DFT results

Calculations on NiAs-type CuSn with HSE06 yield a cell volume V of 75.66 Å³ and a number of atoms in the cell of 4.

Calculations on In4TeSeS2 in P3m1 with r2SCAN+D3(BJ)-ATM yield a cell volume V (8 atoms) of 236.7 Å³.

With r²SCAN, we obtain for ZnMgSrN<sub>2</sub> in I4mm, tetragonal a cell volume V of 161.7 Å³ and a number of formula units Z of 2.

Calculations on Zn2Si2P3Sb in C2 with PBEsol yield a cell volume V of 328.3 Å³ and a number of formula units Z of 2.

With r²SCAN, we obtain for Ga<sub>3</sub>Ag<sub>2</sub>Ca in P6/mmm, hexagonal a cell volume V of 115.1 Å³ and a number of atoms in the cell of 6.

Calculations on AlN (aluminum nitride) with PBEsol yield a cell volume V (Z = 2) of 41.92 Å³.

With HSEsol, we obtain for LiNaTe in Pnma, orthorhombic a cell volume V of 285.4 Å³, a number of formula units Z of 4 and a volume per atom of 23.78 Å³.

Calculations on wurtzite gallium antimonide in P6<sub>3</sub>mc, hexagonal with PBEsol yield a cell volume V (4 atoms) of 114.0 Å³.